C12H17FN2O3 (space group P-1) by r2SCAN+rVV10 shifted to the HSE06 gap -> photon energy at which the direct absorption coefficient reaches 1 μm⁻¹ 4.06 eV, calculated absorption edge offset above Eg 0.00 eV, photon energy at which the direct absorption coefficient reaches 10 μm⁻¹ 4.07 eV, direct-transition absorption coefficient α(589 nm) 0.00 per μm, ideal solar cell efficiency for a 0.5 μm thick absorber with direct absorption only 0.0 %
BaEu₂Si₃O₁₀ (space group P2₁/m, monoclinic) by r2SCAN shifted to the HSE06 gap -> photon energy at which the direct absorption coefficient reaches 1 μm⁻¹ 3.39 eV, calculated absorption edge offset above Eg 0.01 eV, photon energy at which the direct absorption coefficient reaches 10 μm⁻¹ 3.67 eV, direct-transition absorption coefficient α(589 nm) 0.00 per μm, ideal solar cell efficiency for a 0.5 μm thick absorber with direct absorption only 1.7 %
LaC₂BrO₆ (space group C2/c, monoclinic) by r2SCAN shifted to the HSE06 gap -> photon energy at which the direct absorption coefficient reaches 1 μm⁻¹ 5.01 eV, calculated absorption edge offset above Eg 0.05 eV, photon energy at which the direct absorption coefficient reaches 10 μm⁻¹ 5.09 eV, direct-transition absorption coefficient α(589 nm) 0.00 per μm, ideal solar cell efficiency for a 0.5 μm thick absorber with direct absorption only 0.0 %
Ge(SO4)2 (space group R3) by r2SCAN shifted to the HSE06 gap -> photon energy at which the direct absorption coefficient reaches 1 μm⁻¹ 5.46 eV, calculated absorption edge offset above Eg 0.45 eV, photon energy at which the direct absorption coefficient reaches 10 μm⁻¹ 6.56 eV, direct-transition absorption coefficient α(589 nm) 0.00 per μm, ideal solar cell efficiency for a 0.5 μm thick absorber with direct absorption only 0.0 %
C₁₀H₁₄O (space group Cmc2₁, orthorhombic) by r2SCAN+rVV10 shifted to the HSE06 gap -> photon energy at which the direct absorption coefficient reaches 1 μm⁻¹ 6.78 eV, calculated absorption edge offset above Eg 1.60 eV, photon energy at which the direct absorption coefficient reaches 10 μm⁻¹ 6.88 eV, direct-transition absorption coefficient α(589 nm) 0.00 per μm, ideal solar cell efficiency for a 0.5 μm thick absorber with direct absorption only 0.0 %
KAlWO₅ (space group C2/c, monoclinic) by r2SCAN shifted to the HSE06 gap -> photon energy at which the direct absorption coefficient reaches 1 μm⁻¹ 4.18 eV, calculated absorption edge offset above Eg 0.16 eV, photon energy at which the direct absorption coefficient reaches 10 μm⁻¹ 4.66 eV, direct-transition absorption coefficient α(589 nm) 0.00 per μm, ideal solar cell efficiency for a 0.5 μm thick absorber with direct absorption only 0.0 %
C₆H₈N₁₀O₁₀ (space group P1̄, triclinic) by r2SCAN+rVV10 shifted to the HSE06 gap -> photon energy at which the direct absorption coefficient reaches 1 μm⁻¹ 3.41 eV, calculated absorption edge offset above Eg 0.02 eV, photon energy at which the direct absorption coefficient reaches 10 μm⁻¹ 3.48 eV, direct-transition absorption coefficient α(589 nm) 0.00 per μm, ideal solar cell efficiency for a 0.5 μm thick absorber with direct absorption only 1.7 %
NaGa₃O₂F₆ (space group P3̄m1, trigonal) by r2SCAN shifted to the HSE06 gap -> photon energy at which the direct absorption coefficient reaches 1 μm⁻¹ 6.82 eV, calculated absorption edge offset above Eg 0.55 eV, photon energy at which the direct absorption coefficient reaches 10 μm⁻¹ 7.81 eV, direct-transition absorption coefficient α(589 nm) 0.00 per μm, ideal solar cell efficiency for a 0.5 μm thick absorber with direct absorption only 0.0 %